DFT results

Cu1 Te2 Zr1 (P21/m, monoclinic) was studied in r2SCAN+rVV10, where its 5p orbital population per Te atom (occupied states) equals 4.5 and its occupied Te 5p band centre relative to E_F equals -3.52 eV.

C22H26Br2CuN2O4 (P-1, triclinic) was studied in r2SCAN+rVV10, where its 2p orbital population per N atom (occupied states) equals 3.3, its band center ε_2p − E_VBM of occupied N states equals -6.15 eV, its 1s orbital population per H atom (occupied states) equals 0.6, its band center ε_1s − E_VBM of occupied H states equals -5.37 eV, its 3d orbital population per Cu atom (occupied states) equals 9.3 and its band center ε_3d − E_VBM of occupied Cu states equals -2.74 eV.

Within r2SCAN+rVV10, Ag1 Ba4 Rh1 (C2/c, monoclinic) is found to have a 5p orbital population per Ba atom (occupied states) of 6.0, an occupied Ba 5p band centre relative to E_F of -14.24 eV, a 4d orbital population per Rh atom (occupied states) of 9.1, an occupied Rh 4d band centre relative to E_F of -1.97 eV, a 4d orbital population per Ag atom (occupied states) of 9.9 and an occupied Ag 4d band centre relative to E_F of -5.01 eV.

La3 Pt1 Rh8 (R-3m, rhombohedral) was studied in r²SCAN, where its 5d orbital population per La atom (occupied states) equals 2.1, its occupied La 5d band centre relative to E_F equals -2.62 eV, its 4f orbital population per La atom (occupied states) equals 0.2, its occupied La 4f band centre relative to E_F equals -1.81 eV, its 4d orbital population per Rh atom (occupied states) equals 8.2 and its occupied Rh 4d band centre relative to E_F equals -2.41 eV.

Hf2TaPd (P4/mmm) was studied in r²SCAN, where its 5d orbital population per Hf atom (occupied states) equals 3.0, its occupied Hf 5d band centre relative to E_F equals -2.13 eV, its 5d orbital population per Ta atom (occupied states) equals 4.0, its occupied Ta 5d band centre relative to E_F equals -1.75 eV, its 4d orbital population per Pd atom (occupied states) equals 9.2 and its occupied Pd 4d band centre relative to E_F equals -3.97 eV.

Au1 Ca2 Sb1 (Fm-3m, cubic) was studied in r2SCAN+rVV10, where its 5d orbital population per Au atom (occupied states) equals 9.9, its band center ε_5d − E_VBM of occupied Au states equals -4.51 eV, its 5s orbital population per Sb atom (occupied states) equals 1.8, its band center ε_5s − E_VBM of occupied Sb states equals -9.55 eV, its 5p orbital population per Sb atom (occupied states) equals 4.7 and its band center ε_5p − E_VBM of occupied Sb states equals -2.54 eV.

Within r²SCAN, YFe4B2 (Cmmm) is found to have a 4d orbital population per Y atom (occupied states) of 2.2, an occupied Y 4d band centre relative to E_F of -3.41 eV, a 3d orbital population per Fe atom (occupied states) of 6.7, an occupied Fe 3d band centre relative to E_F of -2.73 eV, a 2p orbital population per B atom (occupied states) of 2.6 and an occupied B 2p band centre relative to E_F of -3.36 eV.

Within r2SCAN+rVV10, Ca2 Ga1 In1 Te5 (Cmc21, orthorhombic) is found to have a 5s orbital population per Te atom (occupied states) of 1.8, a band center ε_5s − E_VBM of occupied Te states of -10.65 eV, a 5p orbital population per Te atom (occupied states) of 4.7 and a band center ε_5p − E_VBM of occupied Te states of -2.05 eV.